[rigid-ion Morse (force field)] SrCaTiO4 [Cmcm]: cell volume V (28 atoms) = 368.1 Å³
[r2SCAN] monoclinic CsHfF5 [No. 12]: cell volume V = 254.7 Å³, number of atoms in the cell = 14, volume per atom = 18.19 Å³
[r2SCAN] monoclinic CoAlV2O8 [No. 8]: cell volume V = 254.6 Å³, number of formula units Z = 2
[PET-OMat-S (machine-learned potential)] cubic Ni [No. 225]: cell volume V = 43.06 Å³, number of atoms in the cell = 4